Computed values

Formula; Space group; Theory; Result
MnP-type NiSi; Pnma, No. 62; HSE06 hybrid DFT; "unit cell volume 94.41 Å³; number of formula units Z 4"
UNi2P2O10; P-1; GGA-PBEsol; unit cell volume (Z = 1) 183.0 Å³
HfZr4N5; Immm, No. 71; GGA-PBEsol; "unit cell volume 234.1 Å³; number of formula units Z 2; volume per atom 11.70 Å³"
NaLiGa2Te4; I-4, No. 82; r2SCANh; "unit cell volume 514.4 Å³; number of atoms in the cell 16; volume per atom 32.15 Å³"
YZn; R-3m; GGA-PBEsol; "unit cell volume (hexagonal axes) 130.9 Å³; number of atoms in the cell 6"
Zn3STe2; Imm2, No. 44; GGA-PBEsol; "unit cell volume 297.3 Å³; number of formula units Z 2"
SnSiGe2O8; P-1, No. 2; SevenNet-0 (machine-learned potential); "unit cell volume 119.5 Å³; number of atoms in the cell 12"
NdIrSi3; I4mm, No. 107; r2SCAN meta-GGA; "unit cell volume 176.9 Å³; number of atoms in the cell 10"
Ag2In2Zr2TeSe5; Pm, No. 6; PET-MAD-S 1.6 (machine-learned potential); "unit cell volume 316.9 Å³; number of formula units Z 1"
Mn3SiO8; C2/m, No. 12; HSE06 hybrid DFT; "unit cell volume 210.0 Å³; number of atoms in the cell 24"
ScNiAl2; Cmcm, No. 63; r2SCAN meta-GGA; "unit cell volume 252.2 Å³; number of formula units Z 4; volume per atom 15.76 Å³"
SbSCl7; P-1, No. 2; r2SCAN+D4; unit cell volume (Z = 2) 508.9 Å³
NiGaF6; R-3, No. 148; r2SCAN meta-GGA; unit cell volume (hexagonal axes, Z = 3) 272.8 Å³
ReFe3Si4; P4/mmm; r2SCAN meta-GGA; unit cell volume (8 atoms) 88.08 Å³
Sn2GeSi; C2/m; GFN1-xTB (tight binding); "unit cell volume 441.9 Å³; number of formula units Z 4"
YCu2As2; P-3m1; PET-OMat-S (machine-learned potential); "unit cell volume 94.00 Å³; number of formula units Z 1; volume per atom 18.80 Å³"
CeZr3; Pm-3m, No. 221; r2SCAN meta-GGA; "unit cell volume 97.49 Å³; number of formula units Z 1"
CuInO2; P63/mmc, No. 194; MACE-MPA-0 (machine-learned potential); unit cell volume (8 atoms) 115.2 Å³
Ta10MoW; P-1, No. 2; PET-OMat-S (machine-learned potential); "unit cell volume 214.1 Å³; number of formula units Z 1"
KAg2; P63/mmc; PET-MAD-S 1.6 (machine-learned potential); "unit cell volume 289.4 Å³; number of atoms in the cell 12"
RhAgCu2; Pmm2, No. 25; r2SCAN meta-GGA; "unit cell volume (8 atoms) 108.6 Å³; volume per atom 13.58 Å³"
CsAgSe4; P212121; r2SCAN meta-GGA; "unit cell volume (24 atoms) 764.7 Å³; volume per atom 31.86 Å³"
InSn2S4; Cmmm, No. 65; r2SCAN+rVV10; unit cell volume (Z = 2) 333.8 Å³
GeSb2Se4; R-3m, No. 166; vdW-DF-cx; "unit cell volume (hexagonal axes) 528.1 Å³; number of formula units Z 3"